Ag1 Bi1 In2 Sn1 in P3m1, No. 156 by HISS => average volume per atom 27.4 Å3/atom
Cr4 Mg1 Se8 in F-43m, No. 216 by r2SCAN meta-GGA => chromium site moment 2.82 μ_B
Cs2Li2HfTe4 in C222 by r2SCAN+rVV10 => electron effective mass 0.99 m_0
K5V3Br12 in P-62m by r2SCAN meta-GGA => Curie transition temperature 20 K, mean-field ordering temperature 101 K, paramagnetic Curie temperature θ_p 101 K
C5 Si2 Ta2 Ti1 in P3m1, No. 156 by r2SCAN meta-GGA => DOS within ~0.2 eV of E_F 0.280 states/eV per atom
Ge1 Li2 S4 Zn1 in Pc, No. 7, calculated at 300 K by r2SCAN meta-GGA => 50% thermal conductivity accumulation frequency 46 1/cm, 90% thermal conductivity accumulation frequency 81 1/cm
2H-indium(III) arsenide by r2SCAN+rVV10 => dE_g/dP 89.0 meV/GPa, calculated band gap volume deformation potential -5.32 eV, calculated direct band gap deformation potential ∂E_g,dir/∂ln V -5.32 eV, bulk modulus 59.8 GPa; vs experimental value: InAs (F-43m): bulk modulus 58 GPa (300 K); InAs (zincblende, F-43m): pressure slope of the gap 100 meV/GPa (300 K)
Bi2SiO5(100)/Cu3NbSe4(110) heterojunction by r2SCAN+rVV10 with HSE06 band edges => band offset VBM(Bi2SiO5) − VBM(Cu3NbSe4) -1.72 eV
chalcopyrite CuBS2, substitutional Ho impurity at the Cu site by r2SCAN with HSE06 band edges (remark: further charges may be stable) => 0–0 transition energy for hole capture starting from charge state 0 1.79 eV, lattice reorganization energy λ (h⁺ capture, initial q = 0) 0.12 eV, mean energy of the phonons coupled to hole capture by a centre of charge 0 57 meV, classical hole capture barrier (q = 0) 5.80 eV, free-to-bound emission peak (radiative hole capture, initial q = 0) 1.67 eV, emission FWHM at room temperature for hole capture in charge state 0 0.22 eV
ML PdSe2 in contact with Ag(110) by r2SCAN+rVV10 with HSE06 band edges (remark: the sheet didn't stay whole; this method failed a lab check: a barrier's change between two contacts, against spectra) => n-SBH 0.730 eV, p-SBH 1.51 eV
Rb2PuO2Cl4 in C2/m, (100) surface, ending in Rb over O, from the bulk band edges by HSE06 hybrid DFT => surface electron affinity χ 4.43 eV
Ag4 La5 Zn1 in P4/mmm, No. 123 by r2SCAN meta-GGA => electric field gradient (EFG) V_zz at zinc nuclei 0.94 ×10²¹ V/m², η of the EFG at Zn 0.00, size of the Zn NMR quadrupolar coupling C_Q 2.77 MHz, Zn NQR frequency ν_NQR (highest line) 0.830 MHz
Cd3 Se1 Te3 Zn1 in Pmm2, No. 25 by PET-MAD-S 1.6 (machine-learned potential) => frequency of the lowest Γ-point optical mode (negative values denote imaginary frequencies) 28.46 1/cm
Ba2 Cr1 N3 in P-1, No. 2 by r2SCAN meta-GGA => ν of the strongest IR band 750 1/cm, infrared intensity I_IR of the strongest IR-active phonon 1888 km/mol, total integrated IR intensity 5619 km/mol, max. polar LO freq. 865 1/cm
ScTaN2 in P63/mmc by r2SCAN meta-GGA => electric field gradient (EFG) V_zz at scandium nuclei -0.18 ×10²¹ V/m², η of the EFG at Sc 0.00, size of the Sc NMR quadrupolar coupling C_Q 0.951 MHz, Sc NQR frequency ν_NQR (highest line) 0.204 MHz, electric field gradient (EFG) V_zz at tantalum nuclei 3.84 ×10²¹ V/m², η of the EFG at Ta 0.00
chalcopyrite silver aluminum diselenide by r2SCAN+rVV10 with the gap of HSE06, with independent particles => thin-film extinction coefficient (k) at λ = 193 nm 1.55, index of refraction of the film at 193 nm 2.40
orthorhombic perovskite lanthanum gallium oxide, point defect v_La by r2SCAN with HSE06 band edges => zero-phonon energy for electron capture at a centre of charge +1 3.86 eV, relaxation energy for electron capture in charge state +1 3.07 eV
Fr2 Nb1 Ni1 S4 in Fddd, No. 70 by r2SCAN+rVV10 => size of the S NMR quadrupolar coupling C_Q 7.03 MHz, S NQR frequency ν_NQR (highest line) 3.52 MHz
Cu2 F6 Ni1 in C2/c, No. 15 by HSE06 hybrid DFT => calculated electronic band gap 4.33 eV
α-molybdic oxide, point defect v_Mo⁰, Mo-rich limit by r2SCAN+rVV10 => total magnetic moment change ΔM 0.0 μ_B
CaZrO3(100)/MgAl2C2(10-11) heterojunction by r2SCAN+rVV10 with HSE06 band edges => band offset VBM(CaZrO3) − VBM(MgAl2C2) -3.61 eV, band offset CBM(CaZrO3) − CBM(MgAl2C2) -0.498 eV
Ba3 Ge4 Ni4 in Immm, No. 71 by r2SCAN meta-GGA => Ge 4p PDOS per atom integrated over occupied states 3.4, germanium 4p band centre (filled states only, Fermi level at zero) -2.52 eV
CoPtCu in P4/nmm by r2SCAN meta-GGA => average Bader volume per Co atom 10.6 Å3, average Bader volume per Pt atom 16.5 Å3, average Bader volume per Cu atom 10.9 Å3
ScHfMo4 in F-43m by TM => formation energy per atom -0.05 eV per atom